According to r2SCAN+rVV10, α-Nb3Br8 has a C_V at 50 K of 89 J/(mol K), a C_V at 100 K of 183 J/(mol K), a C_V at 200 K of 243 J/(mol K), a C_V at 298 K of 260 J/(mol K), a C_V at 600 K of 271 J/(mol K) and a C_V at 1000 K of 273 J/(mol K).